r2SCAN meta-GGA gives MgZnHfO4 (No. 74) (remark: without LO-TO splitting) a top zone-centre optical mode of 686 cm^-1.

BEEF-vdW gives Rh2ZnAl (No. 123) (remark: without LO-TO splitting) a top zone-centre optical mode of 331 cm^-1.

HSE06 hybrid DFT predicts that CdGa2O4 (No. 227) (fixed ZnGa2O4 cell) (remark: without LO-TO splitting) has a top zone-centre optical mode of 822 cm^-1.

PET-OMAD-S (machine-learned potential) predicts that CaCu2GaAl (I-4m2) (remark: without LO-TO splitting) has a top zone-centre optical mode of 276 cm^-1.

r2SCAN meta-GGA gives SrYAlS4 (No. 11) (remark: has imaginary modes; without LO-TO splitting) a top zone-centre optical mode of 501 cm^-1.

BEEF-vdW predicts that UNi2In (Fm-3m) (+3.6% biaxial strain in the (001) plane) (remark: without LO-TO splitting) has a top zone-centre optical mode of 158 cm^-1.

PET-OMat-S (machine-learned potential) predicts that Ba2Fe13O22 (Cmce) (remark: without LO-TO splitting) has a top zone-centre optical mode of 669 cm^-1.

HSE06 hybrid DFT gives Rb2TlI3 (No. 71) ((001) in-plane biaxial strain of +0.75%) (remark: without LO-TO splitting) a top zone-centre optical mode of 75 cm^-1.

HSE06 hybrid DFT predicts that CuAl2-type CuIn2 (remark: without LO-TO splitting) has a top zone-centre optical mode of 168 cm^-1.

PET-OMat-S (machine-learned potential) predicts that Cu8Co (I4/mmm) (on the lattice of Cu8Al) (remark: without LO-TO splitting) has a top zone-centre optical mode of 215 cm^-1.

PET-MAD-S 1.6 (machine-learned potential) gives Ag2PdO2 (No. 71) ((010) in-plane biaxial strain of +1%) (remark: without LO-TO splitting) a top zone-centre optical mode of 497 cm^-1.

r2SCAN+rVV10 predicts that Pb3Bi2S6 (No. 166) (fixed Pb3Bi2Se6 cell) (remark: without LO-TO splitting) has a top zone-centre optical mode of 235 cm^-1.

DFT (PBEsol) predicts that InGaZnO4 (No. 160) (under uniaxial strain of -1.5% in the [11-20] direction) (remark: without LO-TO splitting) has a top zone-centre optical mode of 626 cm^-1.

SevenNet-0 (machine-learned potential) predicts that Sr2ZnCdO2Se2 (No. 8) (remark: without LO-TO splitting) has a top zone-centre optical mode of 472 cm^-1.

DFT (PBEsol) predicts that ScMn2Ge4 (I4/mmm) (remark: without LO-TO splitting) has a top zone-centre optical mode of 267 cm^-1.

r2SCAN+U predicts that NaSrCrF6 (No. 14) (remark: without LO-TO splitting) has a top zone-centre optical mode of 624 cm^-1.